Calculated properties

formula	symmetry	system	theory	result
Ca3Cu2O5	Immm	(011) slab, terminated by half a layer of O, with Cu, O and Ca beneath	r2SCAN	surface relaxation Δz of the outer O atoms (relative to the slab center, outward positive) 0.14 Å
silver(I) hexafluorophosphate	Fm-3m	(110) slab, terminated by 2 F, with AgPF2 beneath	r2SCAN	surface relaxation Δz of the outer F atoms (relative to the slab center, outward positive) -0.03 Å
Ca6FeN5	P63/mcm	(11-22) surface, ending in N (out of Ca2N) over N, half a plane of Fe, Ca, 2 Ca, 2 Ca (out of Ca2N) and N	r2SCAN	surface relaxation Δz of the outer N atoms (relative to the slab center, outward positive) -0.42 Å
β-SnSe	Cmcm	(010) surface, ending in Sn over Se	r2SCAN+rVV10	surface relaxation Δz of the outer Sn atoms (relative to the slab center, outward positive) -0.02 Å
YIr3Ga2	P6/mmm	(11-21) slab, terminated by half a layer of Ir, with YIr2Ga2 beneath	r2SCAN	surface relaxation Δz of the outer Ir atoms (relative to the slab center, outward positive) -0.49 Å
MnGa2F6	C2/c	(11-1) surface, ending in F (out of GaF4) over Ga, GaF3 (out of GaF4) and F	r2SCAN+U	surface relaxation Δz of the outer F atoms (relative to the slab center, outward positive) -0.72 Å
Ca4Ni2Zn3	C2/m	(100) slab, Ca-terminated, with Zn beneath	r2SCAN	surface relaxation Δz of the outer Ca atoms (relative to the slab center, outward positive) -0.32 Å
Sc6C2NS3	C2/m	(131) slab, terminated by 3 Sc, with C2NS3 beneath	r2SCAN	surface relaxation Δz of the outer Sc atoms (relative to the slab center, outward positive) -0.15 Å
Heusler UAu2In	-	(110) slab, UAu2In-terminated, with UAu2In beneath	r2SCAN	surface relaxation Δz of the outer Au atoms (relative to the slab center, outward positive) 0.04 Å; surface relaxation Δz of the outer In atoms (relative to the slab center, outward positive) 0.00 Å; surface relaxation Δz of the outer U atoms (relative to the slab center, outward positive) -0.02 Å
MnInGaF6	P312	(2-1-14) surface, ending in F over MnInGaF4	r2SCAN+U	surface relaxation Δz of the outer F atoms (relative to the slab center, outward positive) -0.02 Å
RhBe	Pm-3m	(111) surface, ending in half a plane of Rh over Be	r2SCAN	surface relaxation Δz of the outer Rh atoms (relative to the slab center, outward positive) -0.08 Å
LaFe3(BO3)4	R32	(01-12) surface, ending in half a plane of O over FeB, half a plane of O and O	r2SCAN+U	surface relaxation Δz of the outer O atoms (relative to the slab center, outward positive) -0.26 Å
Er2Mg2Ru	I4/mmm	(001) slab, Mg-terminated, with Er beneath	r2SCAN	surface relaxation Δz of the outer Mg atoms (relative to the slab center, outward positive) -0.04 Å
LaInIrO6	P-31c	(10-10) slab, terminated by In (out of InIrO2), with 2 O, IrO2 (out of InIrO2), 2 O, 2 La, 2 O and InIrO2 beneath	r2SCAN	surface relaxation Δz of the outer In atoms (relative to the slab center, outward positive) -0.27 Å
BaRh2	Fd-3m	(110) surface, ending in half a plane of Rh over BaRh	r2SCAN	surface relaxation Δz of the outer Rh atoms (relative to the slab center, outward positive) -0.41 Å
Ti3P-type Nb3Si	P42/n	(001) slab, terminated by Nb (out of NbSi), with Si (out of NbSi) and Nb beneath	r2SCAN	surface relaxation Δz of the outer Nb atoms (relative to the slab center, outward positive) -0.33 Å